Calculated properties

formula & symmetry & system & method & remark & result & lab value \\
\hline
MnFeTe2 & P-4m2 & (001) surface, ending in Te over MnFe, from the bulk band edges & HSE06 hybrid DFT & - & surface ionization energy 5.57 eV & - \\
KBePuSe3 & P21/m & - & r2SCAN+rVV10 & - & nearest neighbours (Be–Se) 2.18 Å; nearest neighbours (Pu–Se) 2.88 Å; nearest neighbours (K–Se) 3.28 Å & - \\
Ba$_{2}$AuSi & #63 & - & r2SCAN meta-GGA & - & mean Bader charge (Ba) 1.20 e; mean Bader charge (Au) -1.30 e; mean Bader charge (Si) -1.10 e & - \\
TiTaPt$_{2}$ & #123 & - & r2SCAN meta-GGA & - & energy of formation -0.84 eV per atom & - \\
GaAlNP & #26 & (1 1 0) slab, 15.2 Å thin film & DFT (PBEsol) & - & surface electron affinity 4.26 eV & - \\
Ti2Ir & I4/mmm & - & HISS+SOC & - & lowest optical phonon at the zone centre (negative if imaginary) 187.6 cm⁻¹ & - \\
Na$_{2}$(OH)Cl & #11 & - & HSE06 hybrid DFT & - & calculated band gap 5.65 eV & - \\
La3CuGa10 & Pmmm & - & r2SCAN meta-GGA & - & interband ε2 (3 eV) 18; interband ε2 (5 eV) 8.2 & - \\
Zr$_{2}$CuGe$_{4}$ & #63 & (1 5 1) slab & r2SCAN meta-GGA & - & work function 4.30 eV & - \\
VCoNiPt & #47 & - & r2SCAN meta-GGA & - & permittivity at 633 nm (ε1) -3.6; permittivity at 633 nm (ε2) 56 & - \\
CsV$_{3}$[BP$_{2}$O$_{8}$(OH)$_{2}$]$_{2}$·2H$_{2}$O & #12 & - & r2SCAN+U & - & electron mass (along b) 38 m_e & - \\
Na2HfCl4Br2 & C2/m & - & r2SCAN0 & - & calculated smallest direct gap 6.190 eV & - \\
Ir$_{5}$Ta$_{9}$O$_{30}$ & #5 & - & r2SCANh & - & static permittivity 31.5 & - \\
Zn$_{2}$MnO$_{3}$ & #36 & temperature: 300, mass of: Mn, mass: 65.4 & Boltzmann equation in r2SCAN, with Mn's mass set to 65.4 & without scattering by spins & mean lattice thermal conductivity at 300 K by the Boltzmann equation in r2SCAN, with one element's mass changed 17.43 W/(m K); lattice thermal conductivity in its best direction at 300 K by the Boltzmann equation in r2SCAN, with one element's mass changed 20.56 W/(m K); lattice thermal conductivity in its worst direction at 300 K by the Boltzmann equation in r2SCAN, with one element's mass changed 15.59 W/(m K); ratio of the best direction's lattice thermal conductivity to the worst's at 300 K by the Boltzmann equation in r2SCAN, with one element's mass changed 1.32; mean lattice thermal conductivity with one isotope of each element at 300 K by the Boltzmann equation in r2SCAN, with one element's mass changed 18.09 W/(m K); lattice thermal conductivity along a at 300 K by the Boltzmann equation in r2SCAN, with one element's mass changed 16.14 W/(m K) & - \\
CaMgLaGa & #216 & - & PET-OMat-S (machine-learned potential) & - & longitudinal speed of sound in a polycrystal 3.941 km/s; transverse speed of sound in a polycrystal 2.249 km/s; elastic Debye temperature 245.2 K & - \\
K$_{3}$SbO$_{4}$ & #13 & - & r2SCAN meta-GGA & - & volume 16.2 Å³ per atom & - \\
ZrN (100)/PtSe$_{2}$ monolayer junction & - & - & r2SCAN+rVV10 with HSE06 band edges & this method failed a lab check: a barrier's change between two contacts, against spectra & electron barrier 0.635 eV; hole barrier 1.11 eV & - \\
Fr$_{2}$AgAmCl$_{6}$ & #225 & - & r2SCAN+rVV10 & - & field gradient Vzz (Fr) -0.45 ×10²¹ V/m²; field gradient's asymmetry (Fr) 0.06; field gradient Vzz (Ag) -0.41 ×10²¹ V/m²; field gradient's asymmetry (Ag) 0.16; field gradient Vzz (Cl) 5.78 ×10²¹ V/m²; field gradient's asymmetry (Cl) 0.09 & - \\
Zr$_{2}$NbIr & #123 & - & r2SCAN meta-GGA & - & unscreened plasma energy of free electrons 5.86 eV; least unscreened plasma energy over polarisations 5.76 eV; lowest plasmon 12.71 eV; plasmonic quality −ε1/ε2 at 633 nm 0.27; sunlight absorbed by an opaque piece 33 %; daylight through a 10 nm film 19 % & - \\
La2AuZn4Al3 & P-4m2 & - & r2SCAN meta-GGA & - & interband ε2 (3 eV) 12; interband ε2 (5 eV) 8.5 & - \\
Cs2Sr2NpO6 & C2/m & - & r2SCAN+U & - & net moment 0.09 μB per atom & - \\
Hg$_{3}$As$_{2}$Br$_{2}$ & #2 & - & r2SCAN+rVV10 & - & hole mass (at 12° from b) 0.26 m_e; hole mass (at 12° from the normal to the bc plane) 0.58 m_e; hole mass (at 6° from the normal to the ab plane) 2.6 m_e & - \\
BaLaSb$_{2}$S$_{6}$ & #14 & - & HSE06 hybrid DFT & - & calculated band gap 1.75 eV & - \\
La$_{2}$PdGe & #38 & - & PET-MAD-S 1.6 (machine-learned potential) & - & lowest optical phonon at the zone centre (negative if imaginary) 74.16 cm⁻¹ & - \\
elemental tantalum & #229 & - & LAK & - & density of states within about 0.2 eV of the Fermi level 1.267 states/eV per atom; mean Fermi velocity 5.820 10⁵ m/s; Drude plasma energy (mean over directions) 8.052 eV; resistivity times mean free path, ρλ (mean over directions) 4.846 10⁻¹⁶ Ω m² & plasma energy 6.2 eV \\
Ti$_{2}$Pt$_{2}$In & #136 & - & r2SCAN meta-GGA & - & shear modulus 54.7 GPa; Young's modulus 148 GPa; Poisson ratio 0.36; density 11.7 g/cm³; hydrostatic bulk modulus 172 GPa; universal anisotropy index 0.12 & - \\
K$_{2}$Sn$_{2}$Ge$_{2}$O$_{7}$ & #164 & - & r2SCAN shifted to the HSE06 gap & - & refractive index at long wavelengths 1.90; electronic permittivity 3.60; refractive index at 589 nm 1.97; birefringence at long wavelengths 0.103; birefringence at 589 nm 0.144; Abbe number 16 & - \\
Ba2ScGaTe5 & Cmc21 & - & r2SCAN+rVV10 & - & calculated least direct gap 0.82 eV; calculated band gap with spin-orbit coupling 0.59 eV & - \\
Na$_{6}$MgF$_{8}$ & #225 & - & r2SCAN shifted to the HSE06 gap & - & onset of direct absorption at 10 per μm 9.09 eV; direct absorption at 589 nm 0.00 per μm; efficiency of an ideal solar cell 0.5 μm thick by direct absorption 0.0 % & - \\
C$_{11}$H$_{11}$ClN$_{2}$O$_{2}$S & #2 & - & r2SCAN+rVV10 & - & elastic constant (C11) 20.1 GPa; elastic constant (C12) 13.9 GPa; elastic constant (C13) 8.0 GPa; elastic constant (C22) 29.2 GPa; elastic constant (C23) 4.2 GPa; elastic constant (C33) 23.0 GPa & - \\
Pd5BiSe2 & I4/mmm & - & r2SCAN+rVV10 & - & electrons per atom (filled shells, Se 4p) 4.3; band centre from the Fermi level (filled shells, Se 4p) -3.98 eV & - \\
disodium selenide & #224 & - & HSE06 hybrid DFT & - & calculated band gap 2.28 eV & - \\